Ni4Pd5Ag in P4/mmm by DFT (r2SCAN) → C_abs/V of a small sphere in water (400–700 nm) 18 μm²/μm³, C_abs/V of a small sphere in water (700–1350 nm) 3.5 μm²/μm³